Simulation summary

We ran r2SCAN+rVV10 on CH6MnN10 (P21/c) and found that its electron occupation of the 3d subshell per manganese atom is 5.2, its DOS-weighted average of E − E<sub>VBM</sub> over occupied Mn 3d states is -2.07 eV, its electron occupation of the 2p subshell per carbon atom is 3.1, its DOS-weighted average of E − E<sub>VBM</sub> over occupied C 2p states is -6.28 eV, its electron occupation of the 2p subshell per nitrogen atom is 3.3 and its DOS-weighted average of E − E<sub>VBM</sub> over occupied N 2p states is -5.86 eV.

We ran DFT (r2SCAN) on KBePO<sub>4</sub> (potassium beryllium phosphate) (Pna2<sub>1</sub>) and found that its electron effective mass along b is 0.56 m0, its conduction-band effective mass along a is 0.56 m0 and its m<sub>e</sub>*[001] is 0.57 m0.

We ran r2SCAN+rVV10 on the Ru (0001)–SnO2-terminated cubic perovskite-type BaSnO<sub>3</sub> (001) interface (remark: this method failed a lab check: a work of adhesion's change between two substrates) and found that its ideal work of separation is 2.03 J m-2, its adhesion work (no more than twice the surface energy of the metal) is 2.03 J m-2 and its equilibrium wetting angle θ<sub>eq</sub> is 112 °.

We ran r2SCAN with HSE06 band edges on interstitial oxygen in triclinic W<sub>2</sub>La<sub>2</sub>O<sub>9</sub> and found that its unpaired-electron count n<sub>unp</sub> at a net charge of +3 is 1, its unpaired-electron count n<sub>unp</sub> at a net charge of +2 is 0.00, its unpaired-electron count n<sub>unp</sub> at a net charge of +1 is 1, its unpaired-electron count n<sub>unp</sub> at a net charge of 0 is 0.00 and its unpaired-electron count n<sub>unp</sub> at a net charge of -2 is 0.00.

When Ga<sub>3</sub>Ru<sub>4</sub>Sc (Pmmm) is calculated with DFT (r2SCAN), the electron occupation of the 3d subshell per scandium atom is 1.8, the centre of gravity of the occupied Sc 3d states with respect to the Fermi energy is -2.27 eV, the electron occupation of the 4d subshell per ruthenium atom is 7.5, the centre of gravity of the occupied Ru 4d states with respect to the Fermi energy is -2.04 eV, the electron occupation of the 4s subshell per gallium atom is 1.0 and the centre of gravity of the occupied Ga 4s states with respect to the Fermi energy is -7.25 eV.

When Zr on Si's site next to a vacancy of O in alpha-quartz SiO2 (P3221) is calculated with hybrid DFT (HSE06), the metastable trap level E<sub>t</sub> − E<sub>v</sub> (+/0) is 2.69 eV and the metastable donor ionization energy (+/0) is 5.09 eV.

When RhCo<sub>2</sub>V (P4/mmm) is calculated with DFT (r2SCAN), the mean Bader atomic volume of vanadium is 9.2 Å3, the mean Bader atomic volume of cobalt is 11.6 Å3 and the mean Bader atomic volume of rhodium is 15.9 Å3.

We ran DFT (r2SCAN) on the (100) surface of CaTl2I4 (C2/m) (13.0 Å film) (remark: doubtful: it includes the strain energy of another functional's geometry) and found that its specific surface energy is 0.07 J m-2.

When the (101) facet of tetragonal spinel copper(II) chromite (outermost layer a half layer of Cr, subsurface Cu) is calculated with DFT (r2SCAN), the mean surface excess energy per unit area is 1.67 J m-2 and the mean direction-averaged surface stress (tensile positive) is -1.0 N/m.

We ran PBEsol+DMFT on RhLaLi<sub>2</sub> (Cmcm) and found that its largest long-lived d-shell local moment in the paramagnetic state is 0.030 μB, its largest equal-time local magnetic moment of any d shell is 1.110 μB and its effective mass enhancement is 1.019.

When the (101) surface of NbPd (P4/mmm) (13.8 Å film) is calculated with DFT (LDA), the average DOS within approximately ±0.2 eV of the Fermi level is 0.934 states/eV per atom.

When ZnK2P4O12 (Cc, monoclinic) is calculated with DFT (r2SCAN), the effective mass of electrons is 0.53 m0.